DFT results

When orthorhombic NbRuTi (Cmcm, orthorhombic) is calculated with r2SCAN meta-GGA, the electrons per atom (filled shells, Ti 3d) is 2.7, the band centre from the Fermi level (filled shells, Ti 3d) is -2.30 eV, the electrons per atom (filled shells, Nb 4d) is 4.3, the band centre from the Fermi level (filled shells, Nb 4d) is -2.29 eV, the electrons per atom (filled shells, Ru 4d) is 7.3 and the band centre from the Fermi level (filled shells, Ru 4d) is -2.90 eV. When trigonal Cd2PbSe2Te (P3m1, trigonal) (at the lattice parameters of Cd2HgSe2Te) is calculated with WC, the computed smallest direct gap is 1.185 eV. When I4/mcm Ba3SiO5(112) on P2/c InTaO4(110) is calculated with r2SCAN+rVV10 with HSE06 band edges, the valence offset (film less substrate) is 2.81 eV and the conduction offset (film less substrate) is 2.39 eV. We ran r2SCAN meta-GGA on orthorhombic BaMnS3 (Pnma, orthorhombic) and found that its electron effective mass is 1.80 electron masses. When monoclinic GeMnSe3 (P2_1/m, monoclinic) (at T = 300 K) is calculated with r2SCAN+rVV10, the frequency below which heat is carried (50%) is 45 cm-1 and the frequency below which heat is carried (90%) is 95 cm-1. When orthorhombic Ba2O5Tl2 (Ima2, orthorhombic) (biaxially strained by +2.4% in the (001) plane) is calculated with r2SCAN meta-GGA, the lowest optical phonon at the zone centre (negative if imaginary) is -347.8 cm⁻¹. When monoclinic Ag3AmF8 (C2/m, monoclinic) is calculated with r2SCAN meta-GGA, the energy above hull is 0.0 meV/atom, the cohesive energy is 3.71 eV/atom, the density is 6.80 g/cm³ and the formation energy with spin-orbit coupling is -2.235 eV/atom. We ran r2SCAN+U on AlVO3 (Pnma) and found that its site moments (V) is 1.59 μB. We ran r2SCAN meta-GGA on Sr2CuO2I (R-3m) and found that its volume is 24 Å³ per atom. When orthorhombic bismuth antimonate (Cmmm, orthorhombic) is calculated with SG4, the shear modulus (Hill average) is 59.86 GPa, the Young's modulus (Hill average) is 158.9 GPa, the Poisson's ratio (Hill average) is 0.328, the longitudinal speed of sound in a polycrystal is 5.526 km/s and the transverse speed of sound in a polycrystal is 2.798 km/s. We ran r2SCAN+rVV10 with HSE06 band edges on P4mm barium titanate (100)/F-43m LiAlGe (110) and found that its valence offset (film less substrate) is -3.65 eV and its conduction offset (film less substrate) is -0.69 eV. When tetragonal CCaGe2Mo2 (P4/mmm, tetragonal) is calculated with r2SCAN meta-GGA, the states at the Fermi level per eV per atom of its element (Ca 3d) is 0.13, the states at the Fermi level per eV per atom of its element (Mo 4d) is 0.91, the states at the Fermi level per eV per atom of its element (Ge 4s) is 0.026, the states at the Fermi level per eV per atom of its element (Ge 4p) is 0.21 and the states at the Fermi level per eV per atom of its element (C 2p) is 0.15. When Sc4HfAl3 (P4/mmm) is calculated with r2SCAN meta-GGA, the mean Bader basin volume (Sc) is 12.9 Å³, the mean Bader basin volume (Hf) is 30.7 Å³ and the mean Bader basin volume (Al) is 26.6 Å³. When the (001) facet of monoclinic CrGe2LiO6 (C2/c, monoclinic) (10.2 Å slab) is calculated with r2SCAN+rVV10, the largest spin moment on one atom is 2.494 μB. When a-Si0.5Al0.37Ca0.13O1.685 is calculated with r2SCAN+rVV10 (remark: a learned potential made the glass), the density is 2.648 g/cm³, the Young's modulus is 82.991 GPa, the mean coordination of the cations is 4.412, the mean bond length is 1.838 Å and the formation energy is -3.110 eV/atom. We ran r2SCAN+rVV10 on monoclinic GaLa3Sb (P2_1/m, monoclinic) (remark: metallic, and in good metals electrons carry most of the heat) and found that its bulk over shear modulus is 1.64, its longitudinal sound speed is 3.74 km/s, its transverse sound speed is 2.17 km/s, its mean sound speed is 2.41 km/s, its Debye temperature is 226 K and its minimum lattice thermal conductivity is 0.45 W/(m K). We ran r2SCAN with spin–orbit coupling on hexagonal AuGeNd (P6_3mc, hexagonal) (remark: The undoped crystal's own electrons and holes change the coefficient by 10 μV/K or more up to 10²⁰ per cm³ at 300 K, up to 10²¹ at 600 K and up to 10²¹ at 900 K, and the second set's often at heavier doping and lower temperature too. Those values, of which some even have their sign reversed, hang on the overlap, and on giving electrons and holes the same relaxation time. r2SCAN can close a real gap) and found that its undoped Seebeck coefficient (a, 300 K) is -6 μV/K, its undoped Seebeck coefficient (a, 600 K) is -4 μV/K, its undoped Seebeck coefficient (a, 900 K) is 0 μV/K, its undoped Seebeck coefficient (c, 300 K) is -28 μV/K, its undoped Seebeck coefficient (c, 600 K) is -57 μV/K and its undoped Seebeck coefficient (c, 900 K) is -78 μV/K. When orthorhombic GaMn5Ru6 (Cmmm, orthorhombic) is calculated with r2SCAN meta-GGA, the bulk modulus is 207 GPa. We ran r2SCAN meta-GGA on CoPtZn2 (Fm-3m) and found that its elastic constant (C11) is 189 GPa, its elastic constant (C12) is 147 GPa and its elastic constant (C44) is 100 GPa. When a defect pair of N on the C site and N on the C site in 4H-silicon carbide (P6_3mc, hexagonal) is calculated with HSE06 hybrid DFT (remark: shallow levels aren't counted), the highest stable charge is 2 e and the lowest stable charge is 0 e. We ran r2SCAN meta-GGA on Nb2Be17 (R-3m) and found that its field gradient Vzz (Nb) is 0.53 ×10²¹ V/m², its field gradient's asymmetry (Nb) is 0.00, its quadrupole coupling size (Nb) is 4.13 MHz and its highest NQR line (Nb) is 0.689 MHz. When cubic AgS8V4 (F-43m, cubic) is calculated with r2SCAN meta-GGA, the interband ε2 (3 eV) is 8.2 and the interband ε2 (5 eV) is 7.9. When holes in Zr2FePdBi2 (I-42d) is calculated with r2SCAN with spin–orbit coupling (remark: The undoped crystal's own electrons and holes change the coefficient by 10 μV/K or more up to 10¹⁸ per cm³ at 600 K and up to 10¹⁹ at 900 K, and the second set's often at heavier doping and lower temperature too. Those values, of which some even have their sign reversed, hang on the gap, and on giving electrons and holes the same relaxation time. HSE06 gives these bands a gap of 1.00 eV), the highest power factor over relaxation time (300 K) is 24 ×10¹⁰ W/(m K² s), the highest power factor over relaxation time (600 K) is 53 ×10¹⁰ W/(m K² s) and the highest power factor over relaxation time (900 K) is 67 ×10¹⁰ W/(m K² s). We ran r2SCAN+rVV10 on F-43m zinc sulfide (110)/Fm-3m barium oxide (100) and found that its work of separation is 0.584 J/m², its shortest distance across is 1.91 Å and its interface dipole is 1.99 eV.